According to r²SCAN, BaAsF (001) (space group Cmcm, no. 63) (10.7 Å film) (remark: doubtful) has a WF of 2.79 eV.